DFT results

We ran DFT (r2SCAN) on Y2Ru5Al9 (I4/mmm, #139) and found that its average volume of yttrium atoms by Bader partitioning is 14.8 Å^3, its average volume of ruthenium atoms by Bader partitioning is 28.6 Å^3 and its average volume of aluminum atoms by Bader partitioning is 8.8 Å^3.
We ran DFT (r2SCAN) on Ba5SrIn3 (P63/mcm, #193) and found that its average volume of barium atoms by Bader partitioning is 34.7 Å^3, its average volume of strontium atoms by Bader partitioning is 27.4 Å^3 and its average volume of indium atoms by Bader partitioning is 60.3 Å^3.
We ran r2SCAN+rVV10 on C11H13NO3S (P-1) and found that its average volume of carbon atoms by Bader partitioning is 9.5 Å^3, its average volume of hydrogen atoms by Bader partitioning is 6.1 Å^3, its average volume of oxygen atoms by Bader partitioning is 18.3 Å^3, its average volume of nitrogen atoms by Bader partitioning is 11.2 Å^3 and its average volume of sulfur atoms by Bader partitioning is 5.6 Å^3.
We ran DFT (r2SCAN) on Mn2FeZn (P4mm) and found that its average volume of manganese atoms by Bader partitioning is 13.4 Å^3, its average volume of iron atoms by Bader partitioning is 13.4 Å^3 and its average volume of zinc atoms by Bader partitioning is 14.1 Å^3.